{"compound": "Ag2CuTiSe4", "space_group": "I-4", "method": "SevenNet-l3i5 (machine-learned potential)", "conventional cell volume [Å³]": 406.0, "number of formula units Z": 2}
{"compound": "TiTaNb2C4", "space_group": "I-4m2", "method": "PET-OMAD-S (machine-learned potential)", "cell volume V [Å³]": 171.7, "number of formula units Z": 2}